First-principles data

Q: What does r2SCAN+D4 give for ZnMg3Cd2S2Se4 (#1)?
A: The unit cell volume (12 atoms) is 300.0 Å³.

Q: What does PET-OMat-S (machine-learned potential) give for SnCoCuPd (#156)?
A: The cell volume (Z = 1) is 66.95 Å³.